Computed values

| crystal | space group | system | functional | remark | result |
|---|---|---|---|---|---|
| Ga1 Si1 Y1 | Imma | - | r2SCAN | - | maximum ρλ over the transport axes 42.5 ×10⁻¹⁶ Ω m² |
| CaPdSn4 | P21/m | - | r2SCAN | - | interband contribution to ε<sub>2</sub> at 3 eV 11; interband contribution to ε<sub>2</sub> at 5 eV 5.6 |
| Cl4 Mg1 Ni1 | Imma | - | r²SCAN+U | - | shortest Ni–Cl bond length 2.43 Å; shortest Mg–Cl bond length 2.50 Å |
| ordered GeSe<sub>0.75</sub>S<sub>0.25</sub> | P-1 | point defect Se<sub>Ge</sub>, 2i, frac. coords. 0.24 0.62 0.62, growth conditions minimizing the defect's E<sub>form</sub> | r²SCAN+rVV10 with HSE06 band edges | further charges may be stable | midgap formation energy 1.91 eV |
| Mg2ZnSe2S | Cmc21 | Li on Zn's site | r²SCAN with HSE06 band edges | further charges may be stable | E<sub>ZPL</sub> (electron capture, initial charge 0) 2.67 eV; structural relaxation energy after a defect of charge 0 captures an electron 0.69 eV; mean energy of the phonons coupled to electron capture by a center of charge 0 30 meV; S (Huang–Rhys, lower bound) for e⁻ capture at q = 0 23.1; classical electron capture barrier ΔE<sub>b</sub> (initial charge 0) 1.44 eV; PL band maximum ħω_max for radiative capture of a CBM electron in charge state 0 1.99 eV |
| C10H13NO5Rh | P-1 | - | r²SCAN+rVV10 | - | shortest H–O bond length 0.98 Å; shortest H–C bond length 1.08 Å; shortest C–O bond length 1.26 Å; shortest N–C bond length 1.34 Å; shortest C–C distance 1.38 Å; shortest Rh–O bond length 2.04 Å |
| ordered Mg<sub>1.5</sub>Hg<sub>0.5</sub>Pt | P4/mmm | - | r2SCAN | - | density of states at the Fermi level 0.26 per eV per atom |
| La1 Tb2 Te6 Tl3 | C2/m | - | r²SCAN+rVV10 | 4f levels left out | calculated smallest direct gap 1.48 eV; calculated band gap including spin-orbit coupling 0.79 eV; calculated lowest direct energy gap with spin–orbit effects 1.29 eV |
| Ag1 Ga2 Rh1 Sc4 | R-3m | - | r2SCAN | - | small-sphere absorption in water over the 400–700 nm range 17 μm²/μm³; small-sphere absorption in water over the 700–1350 nm range 9.8 μm²/μm³ |
| aluminum arsenide (110) [F-43m] on silver iodide (110) [F-43m] | - | - | r²SCAN+rVV10 with HSE06 band edges | - | hole barrier from AlAs into AgI 0.04 eV; electron barrier from AgI into AlAs -0.26 eV |
| Au4Al3 | I4/mmm | +5.4% shear strain between [110] and [001] | PBEsol | - | softest optical mode frequency at q = 0 (negative if unstable) 41.77 1/cm |
| PbZnMnF6 | P-31c | - | r²SCAN+U | - | magnitude of the Mn spin magnetic moment with spin-orbit coupling 4.26 Bohr magnetons; total m<sub>s</sub> (with SOC) 5.00 μB per formula unit |
| Co1 Pd2 Sn1 | F-43m | - | BEEF-vdW | - | average volume per atom 15.9 Å3/atom |
| (11-20) Ag7 F12 Zn1 surface | R-3 | F termination above Ag | r2SCAN | - | isotropic surface stress f (tensile positive) 0.0 N/m |
| 4H-SiC | - | (S<sub>C</sub>–N<sub>C</sub>) defect complex | HSE06 | shallow levels aren't counted | maximum stable defect charge q 3 e; lowest stable net charge 0 e |
| Br2 Fr1 | I4/mmm | - | r²SCAN+rVV10 | - | m<sub>h</sub>* (ab plane) 8.1 m_0; c-axis hole effective mass 0.41 m_0 |